With r²SCAN, we obtain for the (110) Ni5O12As2 surface (space group No. 12) (half a layer of Ni termination above O) a moment within spheres of topmost atoms (Ni) of 0.48 μB.